TiSi2(010) (Cmcm) deposited on cubic TaN(100) was studied in r²SCAN+rVV10, where its work of separation equals 2.63 J/m², its shortest distance across equals 1.92 Å and its contact potential equals 1.00 eV.
Within r²SCAN+rVV10, Si(111) deposited on BaHBr(001) is found to have a work of separation of 0.605 J/m², a shortest distance across of 2.48 Å and an interface dipole of 0.852 eV.